Simulation summary

Crystal  Space group  System  Functional  Remark  Result
CdI2-type HfTe2  -  (0001) biaxial strain, ε = -2.4%  r²SCAN+D3(BJ)  -  strain normal to the (0001) plane 1.134 %
Rh2ZrIn  Fm-3m  -  r2SCAN  -  wavelength (dip in reflectance) 570 nm; reflectance (dip in reflectance) 36 %
GaAs/Al0.4375Ga0.5625As0.75P0.25 heterojunction grown on GaAs(001)  -  -  HSE06 with spin–orbit coupling  -  electron barrier from the first layer into the second 0.253 eV; hole barrier from the first layer into the second 0.337 eV; theoretical first layer's gap 1.30 eV; theoretical second layer's gap 1.89 eV
amorphous Hf0.76Si0.17Al0.07O1.96  -  -  r²SCAN+rVV10  a learned potential made the glass  density 7.81 g/cm³